Task: estimate the r2SCAN+rVV10 result for Al₅BiP₄ (space group No. 38).
Answer: ΔEf -0.54 eV atom⁻¹